Computed values

r2SCAN meta-GGA predicts that Nb3Se6Sn in No. 182 has a states at Fermi level with spin-orbit coupling of 0.35 per eV per atom. r²SCAN+U gives FeO5RuSc in No. 2 a net magnetic moment of 0.00 μB per atom. r2SCAN meta-GGA predicts that B2DyFe2 in No. 139 has a volume of 11.8 Å³ per atom. HSE06 + SOC predicts that Mg0.375Cd0.0625Zn0.5625O/Mg0.1875Zn0.8125O on In0.3125Al0.6875N(0001) (remark: this method failed a lab check: barrier for holes) has a hole barrier from the first layer into the second of -0.170 eV. r²SCAN+rVV10 gives BaSe4Tm2 in No. 62 (temp. 600 K) a lattice thermal conductivity of 1.4 W/(m K), an isotopically pure lattice thermal conductivity of 1.4 W/(m K), a lattice thermal conductivity in 100 nm grains of 1.1 W/(m K), a lattice thermal diffusivity of 0.92 mm²/s, an isochoric heat capacity of 1.48 MJ/(m³ K) and a heat capacity weighted anharmonic linewidth percent of frequency of 2.5. HSE06 hybrid DFT gives the complex formed by the hydrogen interstitial and oxygen replacing carbon in 3C-CSi in No. 216 a binding energy (positive if they attract) (Fermi level at the valence band's top) of -0.81 eV, a binding energy (positive if they attract) (Fermi level at mid-gap) of 0.55 eV, a binding energy (positive if they attract) (Fermi level at the conduction band's bottom) of 1.45 eV and a binding energy (positive if they attract) (between neutral defects) of 2.42 eV. r²SCAN+U gives Bi2O5V in No. 40 (remark: has imaginary modes; without LO-TO splitting) a highest zone-center phonon frequency of 941 cm⁻¹. r2SCAN meta-GGA predicts that K2Ca(SO4)2·H2O in No. 11 (remark: without LO-TO splitting) has a highest zone-center phonon frequency of 3467 cm⁻¹. r²SCAN+rVV10 gives C18H16O6 in No. 2 a calculated least direct gap of 1.76 eV. r2SCAN meta-GGA predicts that AuBaGa in No. 194 has a states at the Fermi level per eV per atom of its element (Ba 5d) of 0.42, a states at the Fermi level per eV per atom of its element (Au 5d) of 0.079, a states at the Fermi level per eV per atom of its element (Ga 4s) of 0.036 and a states at the Fermi level per eV per atom of its element (Ga 4p) of 0.81. r2SCAN meta-GGA predicts that Si2TiZr2 in No. 127 has a bulk modulus of 140 GPa. r²SCAN+rVV10 with HSE06 band edges gives CuPd(110) on AlN(10−10) (wurtzite structure) an electron barrier of 3.46 eV. the study of adsorption in HSE06+D4 (starting from r²SCAN's structures) gives the (001) surface of Y5Cu2Bi in I4/mcm an adsorption energy of H by HSE06+D4 of -1.12 eV, an adsorption energy of CH3 by HSE06+D4 of -0.22 eV and an adsorption energy of H less that of CH3 by HSE06+D4 of -0.90 eV. r2SCAN meta-GGA predicts that F on O's site in amorphous Y2O3 (mean over sites, Fermi level at the valence band's top, against F2 molecules and O2 molecules) (remark: the same calculation in HSE06 failed its lab check; a learned potential made the glass) has a formation energy (charge +1) of -3.16 eV, a formation energy (charge 0) of 0.61 eV and a formation energy (charge -1) of 4.53 eV. r2SCAN meta-GGA gives Ag2La5Pt in No. 55 a reflectance (450 nm) of 48 %, a reflectance (550 nm) of 61 %, a reflectance (633 nm) of 63 % and a reflectance (650 nm) of 64 %. r2SCAN meta-GGA gives BaScMg2 in P4/mmm a formation energy of 0.02 eV per atom. r²SCAN+rVV10 predicts that Cs3Sc2Te6Th in No. 12 has a volume of 37.0 Å³ per atom. PET-OMAD-S (machine-learned potential) predicts that Mo3TaTi2 in No. 65 (under uniaxial strain of +1% in the [100] direction) (remark: without LO-TO splitting) has a highest zone-center phonon frequency of 270 cm⁻¹. r²SCAN+rVV10 predicts that Au2SnTe4Zn in No. 121 has a states at Fermi level with spin-orbit coupling of 0.11 per eV per atom. r2SCAN meta-GGA gives GdIrO6Rb2 in No. 225 a states at the Fermi level of 0.53 per eV per atom. r²SCAN+rVV10 shifted to the HSE06 gap predicts that Ba4AsPO in Cmcm has a refractive index at long wavelengths of 2.72, an electronic permittivity of 7.38, a refractive index at 589 nm of 3.12, a birefringence at long wavelengths of 0.078, a birefringence at 589 nm of 0.137 and an onset of direct absorption at 1 per μm of 1.29 eV. AM05 predicts that MoTi4 in No. 87 has a density of states within about 0.2 eV of the Fermi level of 1.592 states/eV per atom. r²SCAN+rVV10 with HSE06 band edges gives a body-centered cubic Ta(110)/orthorhombic NdRhO3(001) Schottky contact (remark: this method failed a lab check: a barrier's change between two metals on one substrate; 4f levels left out) an electron barrier of 1.24 eV and a hole barrier of 1.03 eV. r²SCAN+rVV10 gives monolayer GaTe on NbS2 a unrelaxed work of separation of 0.292 J/m², a spacing of 3.386 Å, a work function of the contact of 6.292 eV and a change of vacuum level on adding the sheet of -1.070 eV.